Computed values

NH4NaI2 [F-43m] was studied in r2SCAN+rVV10, where its net magnetic moment equals 0.00 μB per formula unit.

Within DFT-PBE, monoclinic CuPt2FeO4 [C2/m] (remark: another spin order may be lower) is found to have a net magnetic moment of 1.14 μB per formula unit.

Within DFT-PBEsol, MnRuAs [P-62m] is found to have a net magnetic moment of 3.97 μB per formula unit.

Within DFT-r2SCAN, triclinic Ga3AlO6 [P-1] is found to have a net magnetic moment of 0.00 μB per formula unit.

Within r2SCAN+rVV10, tetragonal Ag2MgSbS4 [I-4] is found to have a net magnetic moment of 0.9 μB per formula unit.

Within DFT-r2SCAN, hexagonal BaGaO(BO3) [P-6] is found to have a net magnetic moment of 0.00 μB per formula unit.

orthorhombic NiPt2P6 [Pnnm] was studied in DFT-r2SCAN, where its net magnetic moment equals 0.00 μB per formula unit.

orthorhombic FeNiB [Fmmm] was studied in DFT-r2SCAN, where its net magnetic moment equals 2.45 μB per formula unit.

rhombohedral Na5CoF8 [R-3m] was studied in DFT-r2SCAN (remark: another spin order may be lower), where its net magnetic moment equals 4.00 μB per formula unit.

Within DFT-r2SCAN, cubic Y7Sc [Fm-3m] is found to have a net magnetic moment of 0.00 μB per formula unit.

Within DFT-r2SCAN, HfPd4Au4 [I4/mmm] is found to have a net magnetic moment of 0.00 μB per formula unit.

rhombohedral RbSc2Hf5N8 [R-3m] was studied in DFT (LDA), where its net magnetic moment equals 0.00 μB per formula unit.

hexagonal YCr2As3 [P63/mcm] was studied in r2SCAN+rVV10, where its net magnetic moment equals 6.05 μB per formula unit.

tetragonal CoO [P42/mmc] was studied in DFT-PBEsol, where its net magnetic moment equals 0.47 μB per formula unit.

tetragonal HfGa2 [I41/amd] was studied in DFT-r2SCAN, where its net magnetic moment equals 0.00 μB per formula unit.

Within DFT-r2SCAN, hexagonal DyRe2 [P63/mmc] (remark: 4f moments left out) is found to have a net magnetic moment of 0.00 μB per formula unit.

trigonal Bi7TiRu16O48 [P-31m] was studied in DFT-r2SCAN, where its net magnetic moment equals 0.00 μB per formula unit.

tetragonal AlNi3Pt4 [I4/mmm] was studied in DFT-PBEsol, where its net magnetic moment equals 2.21 μB per formula unit.

Within DFT-r2SCAN, orthorhombic Ta6Cr2FeCo3 [Immm] (remark: another spin order may be lower) is found to have a net magnetic moment of 5.06 μB per formula unit.

Within DFT-HSE06, trigonal YCuSeS [P3m1] is found to have a net magnetic moment of 0.00 μB per formula unit.

orthorhombic LaZrS3 [Pnma] was studied in DFT-r2SCAN, where its net magnetic moment equals 0.00 μB per formula unit.

Within DFT-PBE, monoclinic RbLi4Br5 [P21] is found to have a net magnetic moment of 0.00 μB per formula unit.

Within PBEsol+SOC, orthorhombic Co2PtPd [Pmmm] (remark: another spin order may be lower) is found to have a net magnetic moment of 4.35 μB per formula unit.

orthorhombic CrBrI2 [Cmcm] was studied in PBEsol+SOC (remark: not the ground state), where its net magnetic moment equals 3.01 μB per formula unit.